Sc2CdO4 (R3m)
functional: MACE-MPA-0 (machine-learned potential)
lowest ω_opt(Γ) (< 0 if imaginary): 64.64 cm⁻¹

MnPt3Se8 (R-3m)
functional: r2SCAN+rVV10
NN Mn–Se separation: 2.50 Å
NN Pt–Se separation: 2.50 Å

Rh3Ir (Pm-3m), under uniaxial strain of +1.5% in the [001] direction
functional: HSE06 hybrid DFT
lowest ω_opt(Γ) (< 0 if imaginary): 160.1 cm⁻¹

Sr8Pt2In (C2/m)
functional: r2SCAN meta-GGA
hyperbolic window width: 0.00 eV
interband ε_2 averaged over 800–2500 nm: 28

Sc3Ge2S (Immm)
functional: r2SCAN meta-GGA
K_0: 86 GPa

Sc5Ni4Zn (P4/mmm)
functional: r2SCAN meta-GGA
real permittivity ε′ at 633 nm: 0.03
imaginary dielectric function ε_2(633 nm): 7.0

Y2ScZrO (P4/mmm)
functional: r2SCAN meta-GGA
unscreened free-carrier plasma energy ħω_p: 2.36 eV
minimum principal-axis bare plasma energy ħω_p,min: 1.94 eV
lowest plasmon energy: 8.58 eV
−ε′/ε″ (633 nm): 0.16
total solar absorptance of an opaque surface: 41 %
fraction of daylight transmitted by a 10-nm-thick film: 27 %

Ru2NbIn (P4/mmm)
functional: r2SCAN meta-GGA
occupation n_4d per Ru atom: 7.4
centroid of the occupied Ru 4d PDOS (E_F = 0): -3.01 eV
occupation n_4d per Nb atom: 3.9
centroid of the occupied Nb 4d PDOS (E_F = 0): -3.77 eV
occupation n_5s per In atom: 1.0
centroid of the occupied In 5s PDOS (E_F = 0): -7.23 eV

SrAg2AuIn (Imm2)
functional: r2SCAN meta-GGA
elastic shear modulus: 16.0 GPa
modulus of elasticity in tension: 44.3 GPa
Poisson's ratio σ: 0.38
D_calc: 8.55 g/cm3
bulk modulus under hydrostatic loading: 61.4 GPa
universal elastic anisotropy index: 0.63

TaTi3P4 (C2)
functional: r2SCAN meta-GGA
theoretical electronic band gap: 0.00 eV

WNi7 (P-6m2), under uniaxial strain of +1.5% in the [1-100] direction
functional: r2SCAN meta-GGA
average volume per atom: 11.1 Å³/atom

dysprosium diselenide (P4/nmm)
functional: r2SCAN meta-GGA
unscreened free-carrier plasma energy ħω_p: 5.44 eV
minimum principal-axis bare plasma energy ħω_p,min: 0.25 eV
lowest plasmon energy: 18.14 eV
total solar absorptance of an opaque surface: 48 %
hyperbolic window width: 1.74 eV

HfSe2 (P-3m1)
functional: DD-r2SCANH with spin-orbit coupling
theoretical electronic band gap: 0.77 eV
lab value: band gap = 1.1 eV

Zr2Fe (I4/mcm)
functional: r2SCAN + SOC
orbital moment of Zr for a-axis magnetisation: -0.003 Bohr magnetons

Mg4In3Sn2 (P-1)
functional: r2SCAN meta-GGA
5s-projected local density of states at the Fermi level per eV per indium atom: 0.13
5p-projected local density of states at the Fermi level per eV per indium atom: 0.40
5s-projected local density of states at the Fermi level per eV per tin atom: 0.070
5p-projected local density of states at the Fermi level per eV per tin atom: 0.47

tetragonal tin dioxide (101)/palmierite-type barium orthovanadate (0001) stack, lattice match 2
functional: r2SCAN+rVV10 with HSE06 band edges
valence band discontinuity ΔE_v (positive if higher in SnO2): -1.98 eV
conduction band discontinuity ΔE_c (positive if higher in SnO2): -4.47 eV